Simulation summary

formula  space group  case  method  remark  result
V3O2F5  Immm  temperature: 600 K  r²SCAN+U  -  lattice thermal conductivity 4.4 W/(m K); isotopically pure lattice thermal conductivity 4.4 W/(m K); lattice thermal conductivity in 100 nm grains 3.2 W/(m K); lattice thermal diffusivity 1.8 mm²/s; isochoric heat capacity 2.46 MJ/(m³ K); heat capacity weighted anharmonic linewidth percent of frequency 4.4
alpha-P3N5  C2/c  temperature: 600 K  r2SCAN  -  lattice thermal conductivity (a) 6.5 W/(m K); lattice thermal conductivity (b) 3.8 W/(m K); lattice thermal conductivity (c) 5.7 W/(m K)
Y3Sc2Al3O12 garnet  -  temperature: 600 K  r2SCAN  -  lattice thermal conductivity 3.5 W/(m K); isotopically pure lattice thermal conductivity 3.5 W/(m K); lattice thermal conductivity in 100 nm grains 2.8 W/(m K); lattice thermal diffusivity 1.1 mm²/s; isochoric heat capacity 3.22 MJ/(m³ K); heat capacity weighted anharmonic linewidth percent of frequency 3.3
Ca2Sn  Pnma  temperature: 600 K  r2SCAN  -  lattice thermal conductivity 0.79 W/(m K); isotopically pure lattice thermal conductivity 0.80 W/(m K); lattice thermal conductivity in 100 nm grains 0.69 W/(m K); lattice thermal diffusivity 0.61 mm²/s; isochoric heat capacity 1.29 MJ/(m³ K); heat capacity weighted anharmonic linewidth percent of frequency 4.9
lepidocrocite (FeO(OH))  Cmc2_1  temperature: 600 K  r²SCAN+U+rVV10  -  lattice thermal conductivity 8.3 W/(m K); isotopically pure lattice thermal conductivity 8.3 W/(m K); lattice thermal conductivity in 100 nm grains 6.0 W/(m K); lattice thermal diffusivity 2.3 mm²/s; isochoric heat capacity 3.63 MJ/(m³ K); heat capacity weighted anharmonic linewidth percent of frequency 5.6
Ag2CdGeTe3Se  Cm  temperature: 300 K  r²SCAN+rVV10  -  lattice thermal conductivity (a) 0.63 W/(m K); lattice thermal conductivity (b) 0.63 W/(m K); lattice thermal conductivity (c) 0.49 W/(m K)
Sc4Ti3O12  P1  temperature: 300 K  r2SCAN  -  lattice thermal conductivity 2.8 W/(m K); isotopically pure lattice thermal conductivity 2.8 W/(m K); lattice thermal conductivity in 100 nm grains 2.4 W/(m K); lattice thermal diffusivity 0.96 mm²/s; isochoric heat capacity 2.89 MJ/(m³ K); heat capacity weighted anharmonic linewidth percent of frequency 4.9
ZnSiAs2  R3m  temperature: 600 K  r2SCAN  metallic, and in good metals electrons carry most of the heat; the lattice part leaves out scattering by electrons, so may be too high  lattice thermal conductivity (a) 8.5 W/(m K); lattice thermal conductivity (b) 8.5 W/(m K); lattice thermal conductivity (c) 5.7 W/(m K)
MgTa2O6  P321  at 600 K  r2SCAN  -  lattice thermal conductivity (a) 3.2 W/(m K); lattice thermal conductivity (b) 3.2 W/(m K); lattice thermal conductivity (c) 4.6 W/(m K)
SrIn2S4  Cccm  at 300 K  r²SCAN+rVV10  -  lattice thermal conductivity (a) 4.0 W/(m K); lattice thermal conductivity (b) 2.0 W/(m K); lattice thermal conductivity (c) 2.3 W/(m K)
Cu3VSeS3  R3m  temperature: 600 K  r2SCAN  -  lattice thermal conductivity (a) 3.8 W/(m K); lattice thermal conductivity (b) 3.8 W/(m K); lattice thermal conductivity (c) 4.2 W/(m K)
Gd2Hf2O5S2  I4/mmm  temperature: 600 K  r2SCAN  -  lattice thermal conductivity 3.4 W/(m K); isotopically pure lattice thermal conductivity 3.4 W/(m K); lattice thermal conductivity in 100 nm grains 2.6 W/(m K); lattice thermal diffusivity 1.5 mm²/s; isochoric heat capacity 2.35 MJ/(m³ K); heat capacity weighted anharmonic linewidth percent of frequency 5.5